Computed values

Calculations on Al2PAs [No. 115] (uniaxial strain ε = +2.4% along [001]) with r²SCAN yield a volume of 21.8 Å³/atom.

Calculations on CuNiP2O7 [No. 5] with r²SCAN+U yield an energy of formation of -2.00 eV/atom.

Calculations on LiCoN [Pnma] with r²SCAN yield a field gradient Vzz (Li) of 0.108 ×10²¹ V/m², a field gradient's asymmetry (Li) of 0.86, a quadrupole coupling size (Li) of 0.105 MHz, a highest NQR line (Li) of 0.059 MHz, a field gradient Vzz (Co) of -6.77 ×10²¹ V/m² and a field gradient's asymmetry (Co) of 0.87.

With GGA-PBEsol, we obtain for VMo3Ga2C2 [No. 156] a volume of 12.6 Å³/atom.

With r²SCAN, we obtain for MgRuB2 [No. 62] a colour CIELAB (L*) of 76, a colour CIELAB (a*) of -2, a colour CIELAB (b*) of -1 and a colour CIELAB (C*) of 2.

Calculations on Fe3Sb(PO4)4 [No. 6] with r²SCAN+U yield a mean Bader charge (Fe) of 1.88 e, a mean Bader charge (Sb) of 2.55 e, a mean Bader charge (P) of 3.87 e and a mean Bader charge (O) of -1.48 e.

With r²SCAN, we obtain for Ba4Pd3O9 [No. 1] a net moment of 0.00 μB/atom.

Calculations on AgC5N6H3 [No. 14] with GGA-PBEsol yield a lowest optical phonon at the zone centre (negative if imaginary) of 22.38 cm⁻¹, a mean electronic relative permittivity of 4.008 and a long-wavelength refractive index (mean over directions) of 2.002.